Computed values

Crystal	Symmetry	Theory	Formation energy from the elements [eV atom⁻¹]
ScH6B	Pban	GGA-PBE	-0.28
Hg2Ba2As	R-3m	r²SCAN	-0.91
Eu2PO3N	P-1	r2SCAN+rVV10	-2.58
Tl9Te7	C2/m	r²SCAN	-0.29